r²SCAN gives Cu3Au6Zn2 [P-1, triclinic] a volume of 15.3 Å³/atom.